Simulation summary

DFT-r2SCAN gives Sn$_4$In$_2$Ca$_3$ (No. 12) (remark: metallic, and in good metals electrons carry most of the heat) a Pugh ratio (K/G) of 2.74, a longitudinal elastic wave velocity (v$_l$) of 3.41 km s⁻¹, a speed of sound (transverse waves) of 1.69 km s⁻¹, a mean sound velocity v$_m$ of 1.89 km s⁻¹, a Debye temperature (Θ$_D$) of 183 K and a κ$_{min}$ of 0.40 W m⁻¹ K⁻¹.
DFT-r2SCAN predicts that EuKP$_3$O$_9$ (No. 188) has a Pugh ratio (K/G) of 3.39, a longitudinal elastic wave velocity (v$_l$) of 4.21 km s⁻¹, a speed of sound (transverse waves) of 1.93 km s⁻¹, a mean sound velocity v$_m$ of 2.18 km s⁻¹, a Debye temperature (Θ$_D$) of 258 K and a κ$_{min}$ of 0.71 W m⁻¹ K⁻¹.
DFT-r2SCAN gives PuKP$_2$S$_7$ (No. 14) a Pugh ratio (K/G) of 1.97, a longitudinal elastic wave velocity (v$_l$) of 3.35 km s⁻¹, a speed of sound (transverse waves) of 1.84 km s⁻¹, a mean sound velocity v$_m$ of 2.05 km s⁻¹, a Debye temperature (Θ$_D$) of 209 K and a κ$_{min}$ of 0.46 W m⁻¹ K⁻¹.
DFT-r2SCAN predicts that GaAu$_4$Cu$_2$ (No. 139) (remark: metallic, and in good metals electrons carry most of the heat) has a Pugh ratio (K/G) of 5.35, a longitudinal elastic wave velocity (v$_l$) of 3.44 km s⁻¹, a speed of sound (transverse waves) of 1.33 km s⁻¹, a mean sound velocity v$_m$ of 1.51 km s⁻¹, a Debye temperature (Θ$_D$) of 176 K and a κ$_{min}$ of 0.52 W m⁻¹ K⁻¹.